Computed values

Calculations on Sc4As2S3 [R-3m, #166] with r²SCAN+rVV10 yield a conventional cell volume (hexagonal axes, 27 atoms) of 572.7 Å³ and a volume per atom of 21.21 Å³.
Calculations on BaAg2AlS4 [I-42m, #121] with hybrid DFT (HSE06) yield a conventional cell volume (16 atoms) of 367.7 Å³.
Calculations on NiCuSb2 [P-3m1, #164] with DFT (r2SCAN) yield a conventional cell volume (Z = 1) of 73.08 Å³.
Calculations on ScAlN2 [P4/nmm, #129] with DFT (r2SCAN) yield a conventional cell volume of 80.12 Å³ and a number of atoms in the cell of 8.
With DFT-PBEsol, we obtain for RuRhFe2P4 [Pm, #6] a conventional cell volume (Z = 1) of 97.27 Å³.
Calculations on barium stannate (BaSnO3) [R-3, #148] with DFT (r2SCAN) yield a conventional cell volume (hexagonal axes) of 485.4 Å³ and a number of atoms in the cell of 30.
With DFT-PBEsol, we obtain for HfZrTi6N8 [Fmmm, #69] a conventional cell volume (64 atoms) of 636.3 Å³.
With DFT-PBE, we obtain for BeS [Fm-3m] a conventional cell volume (8 atoms) of 99.16 Å³.